Computed values

Br$_4$ClIIn$_2$ (space group P1, No. 1) by HSE06+BSE → binding energy of the lowest Q = 0 exciton 1.102 eV
zirconium disulfide (space group P2$_1$/m, No. 11) by r²SCAN → mean phonon frequency ⟨ω⟩ for Zr atoms 166 cm^-1, mean phonon frequency ⟨ω⟩ for S atoms 256 cm^-1
Ir$_3$NiPt$_2$ (space group C2/m, No. 12) by optB86b-vdW → electronic DOS in a window of about ±0.2 eV centered on the Fermi energy 1.376 states/eV per atom
silver pyrosulfate (space group P$\bar{1}$, No. 2) by r²SCAN → C24 -4.4 GPa, C25 5.2 GPa, C26 -4.5 GPa, C34 -7.1 GPa, C35 9.7 GPa, C36 0.7 GPa
As$_4$CdIn$_4$Se (space group R3m, No. 160), $\mathrm{N_{Se}}$ defect, in the growth that favours it most by r²SCAN+rVV10 with HSE06 band edges → formation energy with the Fermi level at midgap 2.31 eV
PdTa$_8$ (space group I4/mmm, No. 139), at 3 GPa by SevenNet-l3i5 (machine-learned potential) → minimum optical phonon frequency ω$_{min}$ at the Γ point (imaginary modes negative) 60.73 cm^-1
Sr2CuAu3As4 (space group P-4m2) by r²SCAN → E$_f$ -0.56 eV atom⁻¹
rubidium hypophosphite(100) (space group Pnma, No. 62), terminated by H over RbPO$_2$, from the bulk band edges by r²SCAN → surface IP 6.12 eV
InK$_2$RbSb$_2$ (space group Ibam, No. 72), no spin by r²SCAN+rVV10 → E$_f$ -0.55 eV atom⁻¹
AgBr$_6$Rb$_2$V (space group C2/m, No. 12) by r²SCAN+U+rVV10 → E_above_hull 12 meV atom⁻¹, density 4.36 g/cm³
AcNa$_2$Se$_4$Y (space group P2/m, No. 10) by r²SCAN+rVV10 → mean net atomic charge of Na from Bader analysis 0.86 e, mean net atomic charge of Y from Bader analysis 1.98 e, mean net atomic charge of Ac from Bader analysis 1.97 e, mean net atomic charge of Se from Bader analysis -1.42 e
Al$_2$Cu$_5$GaZn (space group Cmc2$_1$, No. 36) by r²SCAN → density of states at the Fermi level 0.28 per eV per atom
BLaNi$_2$Pt (space group Imma, No. 74) by r²SCAN → abs. cross section per particle volume (small sphere in water, 400–700 nm) 17 μm²/μm³, abs. cross section per particle volume (small sphere in water, 700–1350 nm) 4.6 μm²/μm³
bismuth tellurobromide(10$\bar{1}$3) (space group P3m1, No. 156) by r²SCAN+rVV10 → specific surface energy 0.33 J/m²
Mo4Te5S3 (space group Cm), +4.5% shear strain between [001] and [010] by rVV10 → theoretical band-gap energy 0.53 eV
AgLa$_2$P$_3$Pt$_4$ (space group P$\bar{4}$m2, No. 115) by r²SCAN → theoretical E$_{gap}$ with SO coupling 0.00 eV